DFT results

compound & symmetry & system & method & remark & result \\
\hline
InGaZnO4 & - & Fe migration by the interstitial mechanism, ordered crystalline, charge +3, unpaired electrons: 5 & RPA+ on r2SCAN's orbitals & this method missed its lab check & migration energy E$_{m}$ parallel to [0 1 0] 1.10 eV \\
Zr$_{2}$C & P4$_{2}$/mnm & - & r2SCAN & - & average imaginary part of the interband relative permittivity (800–2500 nm) 20 \\
SnHgAg$_{2}$Te$_{3}$S & Cm & sulfur monovacancy (VS), under the most favorable growth conditions for the defect & r2SCAN+rVV10 with HSE06 band edges & further charges may be stable & formation energy with the Fermi level at midgap 1.19 eV \\
CsRbAuSb & P21/m & - & r2SCAN+rVV10 & - & r.m.s. amplitude of vibration of gold parallel to the a axis at 298 K 0.183 Å; rms displacement of Au along the b axis at 298 K 0.175 Å; square root of the c-axis mean-square displacement (MSD) of Au at 298 K 0.175 Å; r.m.s. amplitude of vibration of antimony parallel to the a axis at 298 K 0.186 Å; rms displacement of Sb along the b axis at 298 K 0.162 Å; square root of the c-axis mean-square displacement (MSD) of Sb at 298 K 0.160 Å \\